Mn3Co3Bi2 (space group P-6m2, No. 187) by r2SCAN meta-GGA → total magnetic moment per atom 0.0 Bohr magnetons per atom
Zr0.633Hf0.367S3 (space group P21/m, No. 11), random alloy by HSE06 hybrid DFT → calculated energy gap 2.0 eV